With r2SCAN+rVV10 with HSE06 band edges, we obtain for a S atom occupying a Se lattice site in AlSiSe3 (P-31m, No. 162) a ZPL (h⁺ capture at q = -2) of 1.75 eV, a Franck-Condon shift dFC for capture of a hole by a center of charge -2 of 0.55 eV, a mean phonon energy ħω for hole capture at q = -2 of 17 meV, a lower limit on the Huang–Rhys factor for hole capture by a center of charge -2 of 31.7, a classical energy barrier for hole capture by multiphonon emission at charge -2 of 0.66 eV and an emission peak energy for radiative hole capture in charge state -2 of 1.20 eV.

With r2SCAN with HSE06 band edges, we obtain for antisite F on the Te sublattice in SrCuTeF (P4/nmm, No. 129) a zero-phonon line for electron capture in charge state +1 of 1.32 eV, a relaxation energy for electron capture in charge state +1 of 0.78 eV, an average phonon energy ⟨ħω⟩ for electron trapping at a defect of charge +1 of 5 meV, a Huang–Rhys factor (lower bound) for electron capture in the +1 charge state of 166.0, a configuration-coordinate crossing-point barrier for electron capture by the +1 charge state of 0.09 eV and a luminescence peak if a centre of charge +1 captures an electron radiatively of 0.54 eV.